{"formula": "tetragonal GaZn₂Rh₅Y₂", "sg": "P4/mbm, no. 127", "xc": "r²SCAN", "resistivity times mean free path along worst axis [×10⁻¹⁶ Ω m²]": 23.0}
{"formula": "monoclinic InPd₂Ca₈", "sg": "C2/m, no. 12", "xc": "r²SCAN", "resistivity times mean free path along worst axis [×10⁻¹⁶ Ω m²]": 33.6}
{"formula": "Ti3Rh5", "sg": "Cmmm", "xc": "r²SCAN", "resistivity times mean free path along worst axis [×10⁻¹⁶ Ω m²]": 17.8}
{"formula": "Sr2AgAu", "sg": "Amm2", "xc": "r²SCAN", "resistivity times mean free path along worst axis [×10⁻¹⁶ Ω m²]": 22.8}
{"formula": "Ba2IrAl2", "sg": "R-3m", "xc": "r²SCAN", "resistivity times mean free path along worst axis [×10⁻¹⁶ Ω m²]": 356}
{"formula": "monoclinic Ti₄NSe₅", "sg": "C2/m, no. 12", "xc": "r²SCAN", "resistivity times mean free path along worst axis [×10⁻¹⁶ Ω m²]": 148}
{"formula": "tetragonal CuCo₅Sc₂B₂", "sg": "P4/mbm, no. 127", "xc": "r²SCAN", "resistivity times mean free path along worst axis [×10⁻¹⁶ Ω m²]": 37.6}
{"formula": "tetragonal Co₄Y₂Ge₃P", "sg": "P4mm, no. 99", "xc": "r²SCAN", "resistivity times mean free path along worst axis [×10⁻¹⁶ Ω m²]": 19.3, "spin polarisation of current [%]": 14}
{"formula": "SrPdCuGa2", "sg": "P4/nmm", "xc": "r²SCAN", "resistivity times mean free path along worst axis [×10⁻¹⁶ Ω m²]": 23.4}
{"formula": "U2Rh3Si5", "sg": "Ibam", "xc": "r²SCAN", "resistivity times mean free path along worst axis [×10⁻¹⁶ Ω m²]": 47.2}
{"formula": "hexagonal Zn₆Sm₂Ge₃", "sg": "P6̄2m, no. 189", "xc": "r²SCAN", "resistivity times mean free path along worst axis [×10⁻¹⁶ Ω m²]": 72.6}
{"formula": "La2Sc3Pt4", "sg": "P21/c", "xc": "r²SCAN", "resistivity times mean free path along worst axis [×10⁻¹⁶ Ω m²]": 42.0}
{"formula": "orthorhombic Ir₂NdB₂", "sg": "Fddd, no. 70", "xc": "r²SCAN", "resistivity times mean free path along worst axis [×10⁻¹⁶ Ω m²]": 22.2}
{"formula": "orthorhombic MgSrSi₂", "sg": "Pnma, no. 62", "xc": "r²SCAN", "resistivity times mean free path along worst axis [×10⁻¹⁶ Ω m²]": 385}
{"formula": "trigonal Zn₂Cu₂Eu₃P₄", "sg": "P3̄m1, no. 164", "xc": "r²SCAN", "resistivity times mean free path along worst axis [×10⁻¹⁶ Ω m²]": 250, "spin polarisation of current [%]": 100}
{"formula": "hexagonal Bi₂NiZr₃Hf₃", "sg": "P6̄2m, no. 189", "xc": "r²SCAN", "resistivity times mean free path along worst axis [×10⁻¹⁶ Ω m²]": 93.8}